Calculated properties

BaZrWO6 in P-31c by DFT-r2SCAN → cell volume 286.4 Å³, number of formula units Z 2
Ag-Al compound Ag7Al2 in No. 164 by DFT-r2SCAN → cell volume 151.0 Å³, number of formula units Z 1
Fe3P in I-4 by optB88-vdW → cell volume 358.1 Å³, number of atoms in the cell 32
Ag-Au-Al compound AgAu2Al in No. 194 by DFT-PBEsol → cell volume (Z = 2) 139.8 Å³